Calculated properties

Mn2FePtNi4 (Cmmm) by PBEsol+SOC (remark: another spin order may be lower) => magnetic moment per formula unit 12.76 μB
K3SmSb2 (Ibam) by HSEsol (remark: 4f moments left out) => magnetic moment per formula unit 0.00 μB
CrMn2B4 (Immm) by r²SCAN => magnetic moment per formula unit 3.49 μB
Fe2CrBr8 (Cm) by r²SCAN+U+rVV10 => magnetic moment per formula unit 0.00 μB
NiScTaO5 (Cmc2_1) by PBE => magnetic moment per formula unit 0.00 μB
La3Mn2N5 (Immm) by LDA (remark: not the ground state) => magnetic moment per formula unit 4.26 μB
BaCu2O3 (I4_1/amd) by r²SCAN+rVV10 => magnetic moment per formula unit 0.00 μB
KCo2Se2 (I4/mmm) by PBEsol+SOC (remark: other calculations of this phase find no net moment) => magnetic moment per formula unit 1.72 μB
Li3N (Pm-3m) by r²SCAN => magnetic moment per formula unit 0.00 μB
ScZr2Ti2 (P4/mbm) by r²SCAN => magnetic moment per formula unit 0.00 μB
Ce2Co2In (P4/mbm) by r²SCAN => magnetic moment per formula unit 0.01 μB
KCd2Bi2 (P4/nmm) by r²SCAN+rVV10 => magnetic moment per formula unit 0.00 μB
MnPdPtNi (Pmmm) by PBE => magnetic moment per formula unit 4.85 μB
Ce2I3Cl3 (P-6) by r²SCAN+U => magnetic moment per formula unit 2.0 μB
ZrSnSe3 (R3m) by HSE06+D3 => magnetic moment per formula unit 0.00 μB
Li2PtH2 (I4/mmm) by r²SCAN => magnetic moment per formula unit 0.00 μB
EuPt4B (P6/mmm) by PBE => magnetic moment per formula unit 6.67 μB
monoclinic double perovskite Lu2NiMnO6 by r²SCAN+U => magnetic moment per formula unit 5.0 μB
NiRhP3S (Pc) by r²SCAN => magnetic moment per formula unit 0.00 μB
Mo3B2 (Cmmm) by r²SCAN => magnetic moment per formula unit 0.00 μB
Ag2In2GeS6 (Cc) by r²SCAN+rVV10 => magnetic moment per formula unit 0.00 μB
Ba2Ge2Te5 (Pna2_1) by HSE06 => magnetic moment per formula unit 0.00 μB
CuHfTaTe5 (R3m) by r²SCAN+rVV10 (remark: the magnetic order is undecided) => magnetic moment per formula unit 0.00 μB
V6Pt7Ga8Al8 (Fm-3m) by PBE (remark: another spin order may be lower) => magnetic moment per formula unit 8.76 μB